Ba6SrZr(BO3)6 in R-3 was studied in r2SCAN, where its bulk modulus divided by modulus of rigidity equals 2.02, its compressional wave velocity equals 4.91 km s⁻¹, its transverse sound velocity equals 2.68 km s⁻¹, its Debye sound velocity vD equals 2.99 km s⁻¹, its θD equals 364 K and its κ_min equals 0.96 W m⁻¹ K⁻¹.

Within HSE06, the (102) surface of YAsTe in Pnma (ending in half a plane of As over As, from the bulk band edges) is found to have a surface ionization potential (IP) of 5.20 eV.

NiGaIO₆ in P3̄1c, no. 163 was studied in r2SCAN, where its ΔE_hull equals 30 meV/atom, its cohesive energy of the solid equals 3.83 eV/atom, its theoretical density equals 6.09 g/cm^3 and its ΔEf with SOC equals -0.954 eV/atom.

Within r2SCAN, rutile SnO₂ is found to have an average on-site IFC (Sn) of 418 N/m and an average on-site IFC (O) of 241 N/m.

The (010) surface of IrSn4 in Ccce (ending in 2 Sn over Ir) was studied in r2SCAN, where its γ_surf equals 0.65 J m-2.

GaGe₂Bi in I4̄2d, no. 122 was studied in r2SCAN+rVV10, where its enthalpy of formation equals 0.11 eV/atom.

AcZn2AlSi in Imm2 was studied in r2SCAN, where its number of 6d electrons per actinium atom in filled states equals 2.7, its barycentre of the filled part of the Ac 6d band referenced to the Fermi energy equals -3.07 eV, its number of 5f electrons per actinium atom in filled states equals 0.5, its barycentre of the filled part of the Ac 5f band referenced to the Fermi energy equals -3.22 eV, its number of 3d electrons per zinc atom in filled states equals 9.9 and its barycentre of the filled part of the Zn 3d band referenced to the Fermi energy equals -7.80 eV.

Ag₂NiScF₇ in Imm2, no. 44 was studied in r2SCAN+U, where its number of 4d electrons per silver atom in filled states equals 10, its normalized first moment of the occupied Ag 4d projected density of states about the VBM equals -0.89 eV, its number of 3d electrons per nickel atom in filled states equals 8.1, its normalized first moment of the occupied Ni 3d projected density of states about the VBM equals -2.33 eV, its number of 3d electrons per scandium atom in filled states equals 1.0 and its normalized first moment of the occupied Sc 3d projected density of states about the VBM equals -4.84 eV.

Sr2Mn3O8 in R-3m was studied in r2SCAN (remark: the magnetic order is undecided), where its maximum on-site magnetic moment equals 2.56 μ_B, its μ0M equals 0.00 T and its min(E_non-FM) − EFM equals 0.0 meV per magnetic atom.

Eu₃Pt₇B₂ in R3̄m, no. 166 was studied in r2SCAN, where its NN Pt–B separation equals 2.17 Å, its dNN(Pt–Pt) equals 2.75 Å and its NN Eu–Pt separation equals 3.16 Å.

Within WC, Mg2ScPd2 in C2/m (+1.6% uniaxial strain along [001]) is found to have a density of electronic states g(E) within roughly 0.2 eV on either side of the Fermi level of 0.496 states/eV per atom, an E_strain of -0.465 meV/atom and a σ_uniaxial (tensile > 0) of -0.500 GPa.

KNaReH₉ in Pnma, no. 62 was studied in r2SCAN, where its per-axis rms displacement of K atoms from equilibrium at 298 K equals 0.149 Å, its per-axis rms displacement of Na atoms from equilibrium at 298 K equals 0.154 Å, its per-axis rms displacement of Re atoms from equilibrium at 298 K equals 0.110 Å and its per-axis rms displacement of H atoms from equilibrium at 298 K equals 0.197 Å.

Al4B3P7 in Imm2 was studied in HSE06, where its calculated min. direct gap equals 1.660 eV.

Y4NiTe3 in Cmmm was studied in r2SCAN+rVV10, where its logarithmic volume derivative of the magnetic moment equals 0.88 and its bulk modulus equals 62.9 GPa.

filled skutterudite CaFe₄As₁₂ was studied in r2SCAN, where its mean net atomic charge of Ca from Bader analysis equals 1.42 e, its mean net atomic charge of Fe from Bader analysis equals 0.30 e and its mean net atomic charge of As from Bader analysis equals -0.22 e.

Within Monte Carlo on r2SCAN's valleys, ZnPt₃O₆ in Cmmm, no. 65 (bands: r2scan, direction: fastest, kelvin: 300, field: 300, length: 50) (remark: with couplings borrowed from higher states, still rising where the simulation ends) is found to have a peak electron drift velocity of 0.67 10⁷ cm/s.